Simulation summary

tetragonal Ti2TcAg intermetallic (P4/mmm) by DFT-PBE → volume of the unit cell 65.08 Å³, number of atoms in the cell 4
monoclinic calcium manganese oxide (CaMn4O8) (P21/c) by DFT-HSE06 → unit-cell volume 567.3 Å³, number of formula units Z 4, volume per atom 10.91 Å³
monoclinic potassium copper indium selenide (K2CuIn3Se6) (C2/c) by revPBE+D3 (remark: it relaxed far from the starting structure) → cell volume (96 atoms) 2717 Å³
rhombohedral NaOH (R3m) by PBE0 → volume of the unit cell (hexagonal axes) 105.3 Å³, number of atoms in the cell 9
monoclinic calcium copper nitride (Ca8CuN2) (C2/m) by DFT-r2SCAN → cell volume (Z = 2) 617.1 Å³
hexagonal strontium niobium sulfide (SrNb3S6) (P63/mcm) by DFT-r2SCAN → volume of the unit cell (Z = 2) 445.8 Å³
GaV4Te8 (F-43m) by r2SCAN+rVV10 → unit cell volume 1360 Å³, number of atoms in the cell 52, volume per atom 26.16 Å³
orthorhombic Ti2NbRh5 intermetallic (Pbam) by DFT-r2SCAN → unit cell volume (Z = 2) 236.6 Å³